Calculated properties

With r2SCAN meta-GGA, we obtain for PtRuCa$_{2}$N (P4/mmm, No. 123) a formation energy of -0.66 eV/atom.

With r²SCAN+rVV10, we obtain for non-crystalline Ge$_{26}$Si$_{7}$P$_{14}$Te$_{53}$ (at.%) (remark: a learned potential made the glass) a density of 4.936 g/cm³, a Young's modulus of 24.853 GPa, a mean coordination of 2.843, a mean bond length of 2.591 Å and a formation energy of 0.057 eV/atom.